According to DFT-PBEsol, In3VZr2 [#166] has a lowest optical phonon at the zone centre (negative if imaginary) of 34.64 cm⁻¹. According to DFT-r2SCAN, Ir6WZr [#187] has an elastic constant (C11) of 593 GPa, an elastic constant (C12) of 197 GPa, an elastic constant (C13) of 185 GPa, an elastic constant (C33) of 663 GPa and an elastic constant (C44) of 167 GPa.